r2SCAN run on VWPt14 (P4/mmm, #123) finished: computed band gap including spin-orbit coupling = 0.00 eV
r2SCAN run on Ta3O7F (131) (Cmmm, #65), outermost layer half a plane of OF, subsurface 2 O, from the bulk band edges finished: valence band maximum below the vacuum level = 8.56 eV
r2SCAN run on SrNi2Si3 (Cmcm, #63) finished: elastic constant C44 = 63.8 GPa, elastic constant C55 = 60.9 GPa, elastic constant C66 = 36.8 GPa
r2SCAN run on Y2Sc2Si2C (I4/mmm, #139) finished: absorption cross section per unit volume of a small sphere in water from 400 to 700 nm = 16 μm²/μm³, absorption cross section per unit volume of a small sphere in water from 700 to 1350 nm = 4.2 μm²/μm³
r2SCAN+rVV10 run on Sr2InN (Cmcm) (remark: metallic, and in good metals electrons carry most of the heat) finished: B/G = 1.56, longitudinal wave velocity = 3.93 km/s, shear sound velocity = 2.31 km/s, average speed of sound = 2.56 km/s, θ_Debye = 258 K, minimum lattice thermal conductivity κ_min = 0.55 W/mK
r2SCAN and HSE06 run on Ca11Mn2N10 (Cm, #8) finished: static dielectric constant κ = 18.7
r2SCAN+rVV10 run on In3Te (P6_3/mmc, #194) finished: N(E_F) = 0.38 per eV per atom
r2SCAN run on CrNi15Ge4 (P4/mmm, #123) finished: chromium 3d occupation number per atom = 5.1, centre of gravity of the occupied Cr 3d states with respect to the Fermi energy = -2.56 eV, nickel 3d occupation number per atom = 8.9, centre of gravity of the occupied Ni 3d states with respect to the Fermi energy = -2.04 eV, germanium 4s occupation number per atom = 1.5, centre of gravity of the occupied Ge 4s states with respect to the Fermi energy = -9.87 eV
HSE12s run on SrO2 (Pa-3) finished: computed minimum direct band gap = 5.618 eV
r2SCAN with HSE06 band edges run on Ca(OH)Cl (P63mc), Mn on Ca's site finished: ZPL (e⁻ capture at q = +1) = 4.74 eV, reorganisation energy λ for electron capture by a centre of charge +1 = 1.54 eV, average phonon energy for electron capture in charge state +1 = 57 meV, lower bound to the Huang-Rhys S factor for electron capture at a centre in charge state +1 = 26.9, classical nonradiative multiphonon (NMP) barrier for electron capture in charge state +1 = 1.66 eV, peak photon energy emitted if electron capture by the +1 charge state is radiative = 3.20 eV
RPA@r2SCAN run on ScRh2NiC (P4/mmm) finished: heat of formation = -0.40 eV atom⁻¹
OFR2 run on Ta3Ni (Pm-3n) finished: electronic density of states near the Fermi level (within about 0.2 eV) = 0.949 states/eV per atom
r2SCAN run on Pd9PtSn2 (P4/mmm, #123) finished: average QTAIM charge of Pd = -0.17 e, average QTAIM charge of Pt = -0.26 e, average QTAIM charge of Sn = 0.90 e
vdW-DF2 run on La2ZrScGe2 (Immm, #71), under an applied pressure of 4 GPa finished: electronic density of states near the Fermi level (within about 0.2 eV) = 1.315 states/eV per atom
r2SCAN+rVV10 with HSE06 band edges run on Cs2Ac2ZrSe6 (C2/m, #12), Tm substituting for Ac, at the defect's most favorable μ limit finished: E_f(q = +2, E_F = E_VBM) = -0.51 eV, E_f(q = +1, E_F = E_VBM) = -0.45 eV, E_f(q = 0, E_F = E_VBM) = 0.06 eV
HSE06 run on Li3CeU3Se8 (R-3m, #166) finished: computed band gap in one spin channel = 2.72 eV